Simulation summary

- triclinic Bi$_2$Mg$_3$N$_8$Sb$_2$Zn (P1): GGA-PBEsol ΔE$_{mix}$ vs. Pmn21 Mg$_2$BiSbN$_4$ and Pmn21 Zn$_2$BiSbN$_4$ 1.554 meV per atom